Calculations on Sr2VO(AsO4)2 in Cc with r2SCAN+U yield an energy above the hull (EAH) of 0.0 meV per atom and a mass per unit volume of 4.74 g/cm³.
With DFT (r2SCAN), we obtain for Sr5Zn3 in I4/mcm an energy above the hull (EAH) of 14 meV per atom, a cohesion energy of 1.81 eV atom⁻¹, a density of states at the Fermi energy of 0.75 per eV per atom and a mass per unit volume of 3.66 g/cm³.
Calculations on K2SeCl2F4 in I4/mmm with DFT (r2SCAN) yield an energy above the hull (EAH) of 73 meV per atom, a cohesion energy of 3.13 eV atom⁻¹ and a mass per unit volume of 2.82 g/cm³.
With r2SCAN+rVV10, we obtain for C12H26N8O10Pt in P-1 an energy above the hull (EAH) of 275 meV per atom, a cohesion energy of 4.36 eV atom⁻¹, a mass per unit volume of 2.10 g/cm³ and a formation energy per atom including spin-orbit coupling of -0.387 eV atom⁻¹.
With r2SCAN+U, we obtain for RaU(PO4)2 in C2/c an energy above the hull (EAH) of 0.0 meV per atom and a mass per unit volume of 6.62 g/cm³.
Calculations on ZnAlON in Pmc21 with DFT (r2SCAN) yield an energy above the hull (EAH) of 0.0 meV per atom, a cohesion energy of 4.87 eV atom⁻¹ and a mass per unit volume of 4.61 g/cm³.
With r2SCAN+rVV10, we obtain for CsK2InCl4 in P2/m an energy above the hull (EAH) of 75 meV per atom, a cohesion energy of 3.25 eV atom⁻¹ and a mass per unit volume of 2.92 g/cm³.
With r2SCAN+rVV10, we obtain for C17H12O5 in P-1 an energy above the hull (EAH) of 240 meV per atom, a cohesion energy of 5.35 eV atom⁻¹ and a mass per unit volume of 1.56 g/cm³.
Calculations on Cs2PtBr4Cl2 in I4/mmm with r2SCAN+rVV10 yield an energy above the hull (EAH) of 4 meV per atom, a cohesion energy of 3.15 eV atom⁻¹, a mass per unit volume of 4.95 g/cm³ and a formation energy per atom including spin-orbit coupling of -1.351 eV atom⁻¹.
Calculations on Cs3Ta2AsS11 in P21/c with r2SCAN+rVV10 yield an energy above the hull (EAH) of 0.0 meV per atom, a cohesion energy of 4.32 eV atom⁻¹, a mass per unit volume of 4.12 g/cm³ and a formation energy per atom including spin-orbit coupling of -1.024 eV atom⁻¹.
Calculations on LiSnVCl6 in P-31c with r2SCAN+U yield an energy above the hull (EAH) of 44 meV per atom, a mass per unit volume of 3.00 g/cm³ and a formation energy per atom including spin-orbit coupling of -1.464 eV atom⁻¹.
Calculations on AgCm2Cl8 in C2/m with r2SCAN+rVV10 yield an energy above the hull (EAH) of 29 meV per atom, a cohesion energy of 4.04 eV atom⁻¹, a mass per unit volume of 5.61 g/cm³, a total magnetization of 13 μB per formula unit and a formation energy per atom including spin-orbit coupling of -2.024 eV atom⁻¹.
Calculations on CrAsS in P213 with DFT (r2SCAN) yield an energy above the hull (EAH) of 70 meV per atom, a cohesion energy of 3.71 eV atom⁻¹ and a mass per unit volume of 5.01 g/cm³.
Calculations on CuPuBr5 in C2/c with r2SCAN+rVV10 yield an energy above the hull (EAH) of 89 meV per atom, a cohesion energy of 3.38 eV atom⁻¹, a mass per unit volume of 5.08 g/cm³ and a formation energy per atom including spin-orbit coupling of -1.201 eV atom⁻¹.
With r2SCAN+U, we obtain for Ni2SbO3 in P-1 an energy above the hull (EAH) of 316 meV per atom, a mass per unit volume of 5.77 g/cm³ and a formation energy per atom including spin-orbit coupling of -0.936 eV atom⁻¹.
With DFT (r2SCAN), we obtain for Rb2Zn3RuF12 in R-3m an energy above the hull (EAH) of 52 meV per atom, a cohesion energy of 3.81 eV atom⁻¹ and a mass per unit volume of 4.06 g/cm³.
With r2SCAN+rVV10, we obtain for C10H20CaN2O8S2 in P-1 an energy above the hull (EAH) of 114 meV per atom, a cohesion energy of 4.49 eV atom⁻¹ and a mass per unit volume of 1.72 g/cm³.
Calculations on Sr2WO5 in Pnma with DFT (r2SCAN) yield an energy above the hull (EAH) of 13 meV per atom, a cohesion energy of 6.18 eV atom⁻¹, a mass per unit volume of 6.66 g/cm³ and a formation energy per atom including spin-orbit coupling of -2.950 eV atom⁻¹.
With r2SCAN+U, we obtain for LiSrMoF6 in P312 an energy above the hull (EAH) of 4 meV per atom and a mass per unit volume of 3.89 g/cm³.
With DFT (r2SCAN), we obtain for LiScIn4S8 in R3m an energy above the hull (EAH) of 12 meV per atom, a cohesion energy of 3.90 eV atom⁻¹ and a mass per unit volume of 4.07 g/cm³.
Calculations on TlNpBr6 in R-3 with r2SCAN+rVV10 yield an energy above the hull (EAH) of 60 meV per atom, a cohesion energy of 3.24 eV atom⁻¹, a mass per unit volume of 5.37 g/cm³ and a formation energy per atom including spin-orbit coupling of -1.192 eV atom⁻¹.
Calculations on BiNbF10 in P-1 with r2SCAN+rVV10 yield an energy above the hull (EAH) of 10 meV per atom, a cohesion energy of 4.18 eV atom⁻¹, a mass per unit volume of 4.62 g/cm³ and a formation energy per atom including spin-orbit coupling of -2.617 eV atom⁻¹.
Calculations on Li14Cd2O9 in P-3 with DFT (r2SCAN) yield an energy above the hull (EAH) of 88 meV per atom, a cohesion energy of 3.77 eV atom⁻¹ and a mass per unit volume of 3.14 g/cm³.
With r2SCAN+rVV10, we obtain for NaTl2PuCl6 in P21/c an energy above the hull (EAH) of 36 meV per atom, a cohesion energy of 3.66 eV atom⁻¹, a mass per unit volume of 5.14 g/cm³ and a formation energy per atom including spin-orbit coupling of -1.869 eV atom⁻¹.